Computed values

Calculations on VY₃O₆ [R3̄] with r2SCAN with independent particles and HSE06's gap, where absorption reaches 1 per μm (remark: by direct transitions alone, 0.03 eV above the indirect gap) yield a photon energy at α = 1 × 10⁴ cm⁻¹ of 3.12 eV.

Calculations on Zn₃Cu₆As₄S₁₂ [P1] with r2SCAN+rVV10 with independent particles and HSE06's gap, where absorption reaches 1 per μm yield a photon energy at α = 1 × 10⁴ cm⁻¹ of 1.80 eV.

Calculations on Se₁₆O₃₁ [P1] (gap: HSE06, wavelength: 589, thickness: 500) with r2SCAN+rVV10 with independent particles and HSE06's gap, where absorption reaches 1 per μm yield a photon energy at α = 1 × 10⁴ cm⁻¹ of 1.90 eV.

Calculations on GaIn₂AsS₃ [P3m1] with r2SCAN with independent particles and HSE06's gap, where absorption reaches 1 per μm (remark: 0.32 eV above the gap) yield a photon energy at α = 1 × 10⁴ cm⁻¹ of 1.92 eV.